Simulation summary

DFT-r2SCAN predicts that IrCu3Al4 (Im-3m) has a total spin moment of 0.00 μB/formula unit.

rSCAN predicts that the Mn-Fe-Pt-Co compound MnFePtCo (Pmmm, orthorhombic) has a total spin moment of 0.00 μB/formula unit.

DFT-r2SCAN gives Li2O2·2H2O (Immm, orthorhombic) a total spin moment per formula unit of 0.00 μB.

DFT-r2SCAN gives Be31CoO32 (beryllium cobalt oxide) (Fmm2, orthorhombic) (remark: the magnetic order is undecided) a total spin moment of 3.00 μB per formula unit.